Calculated properties

Within hybrid DFT (HSE06), an orthorhombic Pb4SnS3Se2(100) slab (Imm2) (8.4 Å film) is found to have a surface electron affinity of 3.29 eV. orthorhombic Nb6Cr5Al (Immm) was studied in DFT (r2SCAN), where its volume equals 15.1 Å³ per atom. NaFe2Cl8 (C2/m) was studied in r2SCAN+U+rVV10, where its electron density of states mass equals 18 m_e, its effective density of conduction states at 300 K equals 1.9e+21 per cm³, its distance to the next conduction band of its spin equals 1.68 eV, its hole mass equals 4.0 m_e, its hole density of states mass equals 6.9 m_e and its effective density of valence states at 300 K equals 4.5e+20 per cm³. Within DFT (PBEsol), Ga4PSb3 (P-4m2) is found to have a volume of 26.2 Å³ per atom. non-crystalline Hf0.75Si0.25O0.9N0.73 was studied in DFT (r2SCAN) (remark: a learned potential made the glass), where its static dielectric constant equals 20.013. monoclinic CoP4O12 (P21) was studied in r2SCAN+U, where its energy above hull equals 88 meV/atom and its density equals 2.56 g/cm³. A vacant copper site (Va_Cu) in chalcopyrite CuGaS2 (in the growth that favours it most) was studied in r2SCAN with HSE06 band edges, where its formation energy with Fermi level in mid gap equals -0.45 eV. Within r2SCAN+rVV10 with HSE06 band edges, a platinum interstitial (Pt_i) in cubic Rb2PtCl6 (Fm-3m) (remark: further charges may be stable) is found to have a transition level above valence band (+4/+2) of 0.16 eV, a transition level below conduction band (+4/+2) of 3.00 eV, a transition level above valence band (+2/+1) of 1.45 eV, a transition level below conduction band (+2/+1) of 1.71 eV, a transition level above valence band (+1/0) of 1.71 eV and a transition level below conduction band (+1/0) of 1.44 eV. tetragonal Mg4Pt5Ga (P4/mmm) was studied in DFT (r2SCAN), where its states at the Fermi level equals 0.27 per eV per atom. Within r2SCAN+rVV10, monoclinic AgSbSe2 (C2/c) is found to have an electron density of states mass of 1.4 m_e, an effective density of conduction states at 300 K of 4.1e+19 per cm³, a distance to the next conduction band of 0.00 eV, a hole mass of 0.61 m_e, a hole density of states mass of 1.6 m_e and an effective density of valence states at 300 K of 5.3e+19 per cm³. Within r2SCAN+rVV10, Cd2GeSiAs4 (I-4) is found to have a vibrational free energy (50 K) of 32 meV/atom, a vibrational free energy (100 K) of 27 meV/atom, a vibrational free energy (200 K) of 7 meV/atom, a vibrational free energy (298 K) of -25 meV/atom, a vibrational free energy (600 K) of -163 meV/atom and a vibrational free energy (1000 K) of -405 meV/atom. Within DFT (r2SCAN), cubic ErAuPb (F-43m) is found to have a mean Bader charge (Er) of 1.69 e, a mean Bader charge (Au) of -1.42 e and a mean Bader charge (Pb) of -0.28 e. cubic CaScIn2 (Fm-3m) was studied in DFT (r2SCAN), where its mean Bader charge (Ca) equals 1.28 e, its mean Bader charge (Sc) equals 1.36 e and its mean Bader charge (In) equals -1.32 e. a monoclinic Cu2ZnSiSeS3(110) slab (Cm) (terminated by a half layer of Zn, with S beneath, from the bulk band edges) was studied in hybrid DFT (HSE06), where its surface electron affinity equals 3.61 eV. Within DFT (r2SCAN), monoclinic Ag2CdSiTe2Se2 (C2) is found to have a formation energy of -0.32 eV per atom. Within DFT (r2SCAN), orthorhombic Zr2Rh5Ir (Pbam) is found to have a reflectance (450 nm) of 55 %, a reflectance (550 nm) of 45 %, a reflectance (633 nm) of 64 % and a reflectance (650 nm) of 64 %.